Calculated properties

r2SCAN run on Y2Ag2Ga3 in Cmcm finished: reflectance (450 nm) = 46 %, reflectance (550 nm) = 48 %, reflectance (633 nm) = 49 %, reflectance (650 nm) = 50 %
r2SCAN run on MgPt3 in I4/mmm, No. 139 finished: states at the Fermi level = 0.75 per eV per atom
r²SCAN+rVV10 and r²SCAN run on AgInGeTe4 in I-4, No. 82 finished: mean longitudinal polar phonon = 17 meV
r²SCAN+U run on BiNiPtO6 in P42nm finished: bulk modulus = 179 GPa